Calculated properties

crystal & space group & system & experimental value & method & remark & result \\
\hline
BiScO3 & Pnma & - & - & r2SCAN & without LO-TO splitting & ω_max(Γ) 664 cm^-1 \\
La3Sb2Te & Immm, orthorhombic & - & - & r2SCAN+rVV10 & - & E_surf for the lowest-energy termination of the most easily formed face 0.65 J m⁻²; work function Φ for the most stable facet and termination 3.20 eV \\
intermetallic Ti3FeRh2Al3 & P-62m, hexagonal & - & - & r2SCAN & - & Ti–Fe nearest-neighbor distance 2.41 angstrom; Ti–Rh nearest-neighbor distance 2.66 angstrom; Rh–Al nearest-neighbor distance 2.67 angstrom \\
Ti3Mn2RuSi3 & Amm2 & (010) surface, ending in Mn over Si and, on the other side, ending in TiRuSi over Mn & - & r2SCAN & - & average surface formation energy 2.39 J m⁻²; mean tensile surface stress τ (in-plane average) 1.9 N/m \\
ZB InP & - & sheared by +1.2% between the [110] and [001] axes & unstrained InP (cubic (-43m), F-43m): band gap 1.35 eV & HSE06 & - & calculated Eg^dir 1.351 eV \\
intermetallic SrNi2Cu3 & P6/mmm, hexagonal & - & - & HSE06 & doubtful: it includes the strain energy of another functional's geometry & formation energy from the elements 0.0 eV atom⁻¹ \\
CuInZrSe2S & Pnma & - & - & r2SCAN+rVV10 & - & average volume per atom 23 Å³/atom \\
In(SH)Se & Cmc21, orthorhombic & - & - & r2SCAN+rVV10 shifted to the HSE06 gap & - & calculated absorption onset relative to the band gap 0.29 eV; energy at which direct absorption first reaches 10 per micrometre 3.22 eV; optical absorption coefficient for vertical transitions at a wavelength of 589 nm 0.00 per μm; ideal solar cell efficiency for a 0.5 μm thick absorber with direct absorption only 12.6 % \\